Computed values

Co4TiZr3Si4 (I4mm, No. 107) | DFT (PBEsol) | conventional cell volume: 342.2 Å³ | number of atoms in the cell: 24 | volume per atom: 14.26 Å³
Ti2Ba3S6 (I4/mmm, No. 139) | DFT (PBEsol) | conventional cell volume: 540.1 Å³ | number of atoms in the cell: 22
Al2Ga2PSb3 (Amm2) | DFT (PBEsol) | conventional cell volume: 426.1 Å³ | number of formula units Z: 2
RuInCa2O6 (P2_1/c, No. 14) | r2SCAN meta-GGA | conventional cell volume: 242.8 Å³ | number of formula units Z: 2 | volume per atom: 12.14 Å³